[DFT (r2SCAN)] monoclinic Ga2Zn7Cu2 (C2/m, No. 12): energy above hull (E_hull) = 72 meV/atom, atomization energy per atom = 2.15 eV atom⁻¹, density of states at the Fermi level = 0.26 per eV per atom, γ_bare = 6.6 mJ/(mol K²), mass density = 7.64 g/cm3
[r²SCAN+rVV10] Co2NbSe3 (P21/m): energy above hull (E_hull) = 91 meV/atom, atomization energy per atom = 4.68 eV atom⁻¹, density of states at the Fermi level = 0.04 per eV per atom, γ_bare = 0.60 mJ/(mol K²), mass density = 6.27 g/cm3